Calculated properties

HfZrAu4 (P4/mmm), (100) surface, ending in half a plane of ZrAu2 over HfAu2 / r²SCAN / mean in-plane tensile surface stress 1.7 N/m
(10-1) Bi3 Sb1 Te6 surface (P2<sub>1</sub>/m, monoclinic), top layer Te, then Bi / r2SCAN+rVV10 / mean in-plane tensile surface stress 0.1 N/m
(001) O4 Ta1 V1 surface (P2<sub>1</sub>/c, monoclinic), top layer 2 O, then TaV / r2SCAN+U / mean in-plane tensile surface stress 1.1 N/m
(101) Au2 Ge2 Sr1 surface (I4/mmm, tetragonal), top layer half a layer of Sr, then Au / r²SCAN / mean in-plane tensile surface stress 1.5 N/m
Mn3Pd7 (C2/m), (010) surface, ending in Mn3Pd7 over Mn3Pd7 / r²SCAN / mean in-plane tensile surface stress 1.8 N/m
(101) Bi2 Pd4 Sb2 Zr3 surface (I-42m, tetragonal), top layer half a layer of Bi, then Pd / r²SCAN / mean in-plane tensile surface stress 1.2 N/m
(101) zircon-type YCrO<sub>4</sub> surface, top layer O, then CrO and 2 O / r²SCAN / mean in-plane tensile surface stress 0.5 N/m
(10-11) D019 Ti<sub>3</sub>Ga surface (P6<sub>3</sub>/mmc, hexagonal), top layer TiGa, then 2 Ti / r²SCAN / mean in-plane tensile surface stress 1.7 N/m
VCrB3 (Cmcm), (010) surface, ending in Cr over B / r²SCAN / mean in-plane tensile surface stress -1.5 N/m
(010) Ge1 Hg2 O4 surface (Fddd, orthorhombic), top layer 2 O, then Hg / r²SCAN / mean in-plane tensile surface stress 1.0 N/m
(101) Ba1 Bi2 S1 Sc2 surface (P4/mmm, tetragonal), top layer half a layer of ScS, then Bi / r2SCAN+rVV10 / mean in-plane tensile surface stress 1.3 N/m
(100) Ba3 La1 O9 Pt2 surface (C2/c, monoclinic), top layer 2 O, then O / r²SCAN / mean in-plane tensile surface stress -0.3 N/m